First-principles data

GFN1-xTB (tight binding) gives hcp copper a conventional cell volume (2 atoms) of 27.99 Å³.
r²SCAN+rVV10 predicts that triclinic C18H21N (space group #2) has a conventional cell volume (80 atoms) of 656.0 Å³ and a volume per atom of 8.200 Å³.
r²SCAN predicts that tetragonal BaAg2As2 (space group #139) has a conventional cell volume (Z = 2) of 235.4 Å³.
r²SCAN predicts that CoNiSi2 (space group Pmn21) has a conventional cell volume (Z = 2) of 93.38 Å³.
DFT-LDA predicts that Ba2Cu2PAs (space group P-6m2) has a conventional cell volume (6 atoms) of 136.1 Å³.
SevenNet-l3i5 (machine-learned potential) predicts that ScAg3As2O8 (space group C2/m) has a conventional cell volume of 398.2 Å³, a number of atoms in the cell of 28 and a volume per atom of 14.22 Å³.
GGA-PBEsol predicts that orthorhombic Cu2Fe3Al3 (space group #71) has a conventional cell volume of 186.7 Å³, a number of formula units Z of 2 and a volume per atom of 11.67 Å³.
HSE predicts that monoclinic Li2LuSbS4 (space group #5) has a conventional cell volume of 323.8 Å³, a number of atoms in the cell of 16 and a volume per atom of 20.24 Å³.